Simulation summary

Q: What does r²SCAN with the coupling to phonons give for C$_2$GaNb$_4$ (Cmcm, No. 63)?
A: The r2SCAN electronic specific heat coefficient γ, including any spin-orbit correction is 9.38 mJ/(mol K²).

Q: What does Eliashberg theory (on r²SCAN's linear response, with PBEsol's spin-orbit correction) give for AcCaPt$_4$ (F$\bar{4}$3m, No. 216)?
A: The r2SCAN electronic specific heat coefficient γ, including any spin-orbit correction is 16.38 mJ/(mol K²), the r2SCAN superconducting critical temperature from the anisotropic Eliashberg equations with any spin–orbit coupling (SOC) correction applied is 0.9 K, the EPC constant λ is 0.50, the superconducting T$_c$ within the isotropic approximation to Eliashberg theory is 0.8 K, the intrinsic London penetration depth from r²SCAN, with any correction for spin-orbit coupling is 59 nm and the r2SCAN superconducting coherence length in the clean limit, including any spin-orbit correction is 472 nm.

Task: estimate the Eliashberg theory (on r²SCAN's linear response, with PBEsol's spin-orbit correction) result for HfTa2P (Cmcm).
Answer: r2SCAN electronic specific heat coefficient γ, including any spin-orbit correction 4.81 mJ/(mol K²), r2SCAN superconducting critical temperature from the anisotropic Eliashberg equations with any spin–orbit coupling (SOC) correction applied 0.0 K, EPC constant λ 0.28, superconducting T$_c$ within the isotropic approximation to Eliashberg theory 0.0 K, λ⟨ω²⟩ (r2SCAN, with any SOC correction) 118 meV² and ω$_{log}$ (r2SCAN, with any SOC correction) 16.5 meV

Task: estimate the Eliashberg theory (on r²SCAN's linear response, with PBEsol's spin-orbit correction) result for MgPt$_7$ (Fm$\bar{3}$m, No. 225).
Answer: r2SCAN electronic specific heat coefficient γ, including any spin-orbit correction 32.05 mJ/(mol K²), r2SCAN superconducting critical temperature from the anisotropic Eliashberg equations with any spin–orbit coupling (SOC) correction applied 0.8 K, r2SCAN electron-phonon coupling constant λ including any spin-orbit correction 0.47, r2SCAN superconducting transition temperature from isotropic Eliashberg theory including any spin-orbit correction 0.6 K, intrinsic London penetration depth from r²SCAN, with any correction for spin-orbit coupling 42 nm and r2SCAN superconducting coherence length in the clean limit, including any spin-orbit correction 596 nm